Simulation summary

compound; space group; theory; result
Fe4Ag5; No. 139; DFT (PBEsol); softest optical mode frequency at q = 0 (negative if unstable) 74.88 1/cm
Bi2In4S9; No. 165; r2SCAN shifted to the HSE06 gap; "calculated absorption onset relative to the band gap 0.31 eV; direct absorption onset at α = 10 μm⁻¹ 2.66 eV; absorption coefficient at 589 nm from direct transitions 0.00 per μm; ideal solar conversion efficiency of a 0.5 micron thick PV cell without phonon-assisted absorption 14.7 %"